Task: estimate the GGA-PBEsol result for Al<sub>2</sub>C<sub>3</sub>Th<sub>2</sub> (space group Pnnm).
Answer: cell volume (Z = 2) 215.5 Å³

Q: What does r²SCAN give for Al<sub>3</sub>Au<sub>2</sub>CoRe (space group Cmcm)?
A: The cell volume is 401.0 Å³ and the number of atoms in the cell is 28.

Task: estimate the r2SCAN+rVV10 result for InAl4N2P3 (space group R3m).
Answer: volume of the unit cell (hexagonal axes, Z = 3) 514.5 Å³

Task: estimate the PET-MAD-S 1.6 (machine-learned potential) result for Cd5STe4 (space group Cm).
Answer: unit cell volume 662.1 Å³, number of atoms in the cell 20 and volume per atom 33.11 Å³

Q: What does GGA-PBE give for HfZrNbN3 (space group P3m1)?
A: The unit cell volume (Z = 2) is 138.7 Å³.

Q: What does r²SCAN give for KAsTe3 (space group Immm)?
A: The conventional cell volume is 720.9 Å³, the number of formula units Z is 4 and the volume per atom is 36.05 Å³.

Q: What does GGA-PBEsol give for CdCu<sub>2</sub>SSe<sub>3</sub>Sn (space group Cm)?
A: The unit cell volume is 371.3 Å³, the number of formula units Z is 2 and the volume per atom is 23.21 Å³.

Task: estimate the GGA-PBEsol result for CaTiF6 (space group Fm-3m).
Answer: volume of the unit cell 558.0 Å³ and number of formula units Z 4

Task: estimate the PET-OMAD-S (machine-learned potential) result for BHf<sub>2</sub> (space group R-3m).
Answer: cell volume V (hexagonal axes, 18 atoms) 286.5 Å³

Task: estimate the MACE-MPA-0 (machine-learned potential) result for rocksalt barium selenide (space group Fm-3m).
Answer: unit-cell volume (Z = 4) 296.6 Å³

Q: What does r2SCAN+rVV10 give for In2S3 (space group Ia-3)?
A: The cell volume (80 atoms) is 1826 Å³.

Task: estimate the HSE result for CdCu<sub>2</sub>SSiTe<sub>3</sub> (space group Cm).
Answer: unit cell volume 413.2 Å³, number of formula units Z 2 and volume per atom 25.83 Å³